First-principles data

C24H42As2Br2Pd (P-1, #2) by r²SCAN+rVV10 => C24 -1.6 GPa, C25 0.0 GPa, C26 2.0 GPa, C34 -1.0 GPa, C35 -2.3 GPa, C36 0.7 GPa
NiPS (P213, #198), (110)-oriented surface, S termination above Ni2PS by DFT (r2SCAN) => surface energy σ 0.89 J/m2
Sc2MgCu (P4/mmm, #123) by DFT (r2SCAN) => Sc-site V_zz 0.18 ×10²¹ V/m², electric field gradient asymmetry η at the scandium nucleus 0.00, magnitude of the Sc quadrupole coupling constant 0.953 MHz, highest pure quadrupole resonance frequency of scandium 0.204 MHz, Mg-site V_zz -0.73 ×10²¹ V/m², electric field gradient asymmetry η at the magnesium nucleus 0.00
Pb2Sb2S5 (Pnma) by r²SCAN+rVV10 => C11 41.9 GPa, C12 20.5 GPa, C13 23.6 GPa, C22 88.9 GPa, C23 30.3 GPa, C33 56.3 GPa
C4H10AuO2PSe2 (Iba2, #45) by r²SCAN+rVV10 => occupation n_5d per Au atom 9.6, Au 5d-band center vs. VBM (occupied states) -3.60 eV, occupation n_1s per H atom 0.7, H 1s-band center vs. VBM (occupied states) -6.20 eV, occupation n_2p per C atom 3.0, C 2p-band center vs. VBM (occupied states) -6.28 eV
Cu2In2B (Immm, #71) by DFT (r2SCAN) => atomic volume 15.2 Å³ per atom
Pb2SnZnTe4 (Pm, #6) by MACE-MPA-0 (machine-learned potential) => wavenumber of the lowest-lying optical phonon at the Brillouin zone centre (negative if imaginary) 18.39 cm-1
MgRhP (Pnma, #62) by DFT (r2SCAN) => C44 65.4 GPa, C55 67.6 GPa, C66 47.4 GPa